First-principles data

According to PBE+D3(BJ), zinc-blende GaN (space group F-43m) has a unit cell volume of 95.58 Å³, a number of atoms in the cell of 8 and a volume per atom of 11.95 Å³.

According to DFT (PBEsol), tetragonal LiH2N has a unit cell volume of 246.2 Å³ and a number of formula units Z of 8.

According to DFT (PBEsol), CeNiMg (space group P-62m) has a unit cell volume of 176.8 Å³ and a number of formula units Z of 3.

At the r²SCAN+U level, CaFeF6 (space group #2) shows a unit cell volume (Z = 1) of 111.1 Å³.

According to DFT (PBEsol), Rh3PtCu3 (space group #160) has a unit cell volume (hexagonal axes) of 273.3 Å³ and a number of formula units Z of 3.

At the DFT (r2SCAN) level, Ba2Ag2O3 (space group #12) shows a unit cell volume (Z = 2) of 318.4 Å³ and a volume per atom of 22.74 Å³.

At the DFT (PBEsol) level, YPdP (space group #216) shows a unit cell volume (Z = 4) of 235.7 Å³ and a volume per atom of 19.64 Å³.

At the DFT (LDA) level, ordered Sn0.1Si0.9 (space group #82) shows a unit cell volume (20 atoms) of 415.8 Å³.